Simulation summary

[r²SCAN+rVV10] C9H14F5PSe (P-1): average electron effective mass = 9.40 m_0
[DFT-r2SCAN] HfFeRhIn (P-42m): E_form = -0.40 eV per atom